DFT results

PBEsol+DMFT gives Co5Ni4 [I4/mmm] (+1.5% shear strain between [001] and [110]) a largest lasting moment of a d shell in the paramagnet of 0.951 μB, a largest instantaneous moment of a d shell of 1.654 μB and a mass enhancement of the quasiparticles of 2.419.
r2SCAN + spin-orbit coupling predicts that CB electrons in rhombohedral HoOF has a Seebeck coefficient at 600 K (doping 1e+18 per cm³) of -723 μV/K, a Seebeck coefficient at 600 K (doping 1e+19 per cm³) of -524 μV/K, a Seebeck coefficient at 600 K (doping 1e+20 per cm³) of -326 μV/K and a Seebeck coefficient at 600 K (doping 1e+21 per cm³) of -131 μV/K.